First-principles data

| Compound | Space group | Method | Result |
|---|---|---|---|
| TaNSe | R-3m | optPBE-vdW | unit-cell volume (hexagonal axes) 311.6 Å³; number of formula units Z 6 |
| Al2PtCo5 | Amm2 | EAM (force field) | unit-cell volume 200.6 Å³; number of formula units Z 2 |
| Cu2Ni12PtAl | I4/mmm | EAM (force field) | unit-cell volume 363.7 Å³; number of formula units Z 2; volume per atom 11.36 Å³ |
| TiSrO3 | Imma | PBEsol | unit cell volume (20 atoms) 236.1 Å³; volume per atom 11.81 Å³ |
| TiRb2O3 | P-1 | r²SCAN | unit cell volume 242.6 Å³; number of formula units Z 2 |
| Sc3GeN2 | P63/mmc | PET-MAD-S 1.6 (machine-learned potential) | conventional cell volume (Z = 2) 166.3 Å³ |
| Cu2PbO3 | Cmmm | PET-OMat-S (machine-learned potential) | volume of the unit cell (12 atoms) 168.5 Å³ |
| TiRa2PoO6 | R3m | r2SCAN+rVV10 | unit cell volume (hexagonal axes, 30 atoms) 460.5 Å³ |
| AuPdGd2Se5 | P21/c | r2SCAN+rVV10 | unit cell volume (Z = 4) 785.9 Å³ |
| La4Ti3O12 | R-3 | PBEsol | unit cell volume (hexagonal axes) 688.5 Å³; number of atoms in the cell 57; volume per atom 12.08 Å³ |
| GaNi2Ru | Fm-3m | vdW-DF | conventional cell volume 210.9 Å³; number of formula units Z 4 |
| As | P42/mnm | LDA | unit cell volume 77.64 Å³; number of atoms in the cell 4 |
| Rb2ZnH4 | I4/mmm | PBEsol | unit cell volume 218.7 Å³; number of atoms in the cell 14 |
| Na4SSe | P4/mmm | MS2 | volume of the conventional unit cell 145.6 Å³; number of formula units Z 1 |
| SnAlAgTeS3 | P1 | PBEsol | unit-cell volume (Z = 1) 178.5 Å³ |
| Cr3Ta3Li5 | Cmcm | PBE | volume of the unit cell (44 atoms) 704.4 Å³ |
| ThAsS | P4/nmm | r2SCAN+rVV10 | volume of the conventional unit cell (6 atoms) 133.9 Å³; volume per atom 22.32 Å³ |
| GaBiO3 | R-3 | r2SCAN+D3(BJ) | unit cell volume (hexagonal axes) 438.1 Å³; number of formula units Z 6 |
| NbInO3 | Pm-3m | r²SCAN | cell volume 65.90 Å³; number of formula units Z 1; volume per atom 13.18 Å³ |
| ordered Hf0.5Zr0.5IrAs | P-4m2 | HSE06 | cell volume 112.9 Å³; number of atoms in the cell 6 |
| Ni2ZrMg | Amm2 | r²SCAN | cell volume V 126.8 Å³; number of formula units Z 2 |
| Mn2NaRbP2 | P4mm | r²SCAN | cell volume V 138.5 Å³; number of formula units Z 1 |
| V4GeSiN2 | P-6m2 | r²SCAN | unit cell volume 90.47 Å³; number of atoms in the cell 8 |
| CsAgF2 | P4/mmm | PBE | volume of the unit cell (4 atoms) 90.11 Å³; volume per atom 22.53 Å³ |